Calculated properties

We ran SevenNet-0 (machine-learned potential) on ZnCdAl4O8 (F-43m) and found that its unit cell volume is 578.3 Å³, its number of formula units Z is 4 and its volume per atom is 10.33 Å³.
We ran r2SCANh on D024 Pd<sub>3</sub>Ti and found that its unit cell volume is 234.2 Å³ and its number of formula units Z is 4.
We ran DFT (LDA) on ScNbSe4 (P-6m2) and found that its unit cell volume is 129.1 Å³ and its number of atoms in the cell is 6.
We ran DFT-PBE on WTaC<sub>2</sub> (P4/mmm, #123) and found that its unit cell volume is 43.34 Å³, its number of atoms in the cell is 4 and its volume per atom is 10.84 Å³.
When Ca<sub>2</sub>NaKBr<sub>6</sub> (R3, #146) is calculated with r2SCAN+rVV10, the unit cell volume (hexagonal axes) is 973.5 Å³ and the number of atoms in the cell is 30.
When GaCsH<sub>2</sub> (P2<sub>1</sub>/m, #11) is calculated with DFT-r2SCAN, the unit cell volume (Z = 2) is 180.4 Å³.
We ran HSE12 on AuAg (Pmma) and found that its unit cell volume is 70.38 Å³ and its number of atoms in the cell is 4.
We ran r2SCAN+rVV10 on Al<sub>2</sub>MgTe<sub>4</sub> (I-4, #82) and found that its unit cell volume is 451.1 Å³, its number of formula units Z is 2 and its volume per atom is 32.22 Å³.
We ran DFT-PBEsol on Ir2InGa (P4/mmm) and found that its unit cell volume (4 atoms) is 60.59 Å³ and its volume per atom is 15.15 Å³.
When GaSi<sub>2</sub> (P-3m1, #164) is calculated with DFT-r2SCAN, the unit cell volume is 46.99 Å³, the number of atoms in the cell is 3 and the volume per atom is 15.66 Å³.
We ran DFT-r2SCAN on GaW<sub>2</sub>C (P6<sub>3</sub>/mmc, #194) and found that its unit cell volume (Z = 2) is 106.0 Å³.
When AuRbH<sub>2</sub>I<sub>4</sub> (I222, #23) is calculated with DFT-r2SCAN, the unit cell volume (16 atoms) is 551.3 Å³ and the volume per atom is 34.45 Å³.